DFT results

Task: estimate the r²SCANh result for Zn16Hf7TiO32 (C2/m, #12).
Answer: unit-cell volume 1400 Å³, number of atoms in the cell 112 and volume per atom 12.50 Å³

Task: estimate the HSE06 hybrid DFT result for Sr2IrPt3In4 (P-4m2).
Answer: unit-cell volume (10 atoms) 230.3 Å³

Task: estimate the MACE-MPA-0 (machine-learned potential) result for Pd10ZnIn (C2/m, #12).
Answer: unit-cell volume (24 atoms) 376.4 Å³ and volume per atom 15.68 Å³

Q: What does r2SCAN meta-GGA give for RbH4Cl5 (I-4, #82)?
A: The unit-cell volume (20 atoms) is 470.8 Å³.

Q: What does PET-OMat-S+D3(BJ) (machine-learned potential) give for MgHgZnS3 (Imm2, #44)?
A: The unit-cell volume is 268.9 Å³, the number of formula units Z is 2 and the volume per atom is 22.41 Å³.

Task: estimate the r²SCAN+rVV10 result for ZnPd3F8 (Cmmm, #65).
Answer: unit-cell volume 318.2 Å³, number of atoms in the cell 24 and volume per atom 13.26 Å³

Q: What does DFT (PBEsol) give for SrTl3 (Fm-3m, #225)?
A: The unit-cell volume is 470.4 Å³ and the number of atoms in the cell is 16.

Q: What does r²SCANh give for ordered AlSb0.5P0.5 (I-42d, #122)?
A: The unit-cell volume (16 atoms) is 390.9 Å³ and the volume per atom is 24.43 Å³.

Task: estimate the DFT (PBEsol) result for α-Hf.
Answer: unit-cell volume 43.08 Å³ and number of atoms in the cell 2

Q: What does PET-MAD-S 1.6 (machine-learned potential) give for TaNbP2 (Imm2, #44)?
A: The unit-cell volume is 126.8 Å³ and the number of formula units Z is 2.

Q: What does r2SCAN meta-GGA give for orthorhombic CaGeO3 perovskite?
A: The unit-cell volume (20 atoms) is 208.5 Å³.

Task: estimate the r²SCAN+rVV10 result for CsPbYCl6 (P312, #149).
Answer: unit-cell volume (9 atoms) 329.5 Å³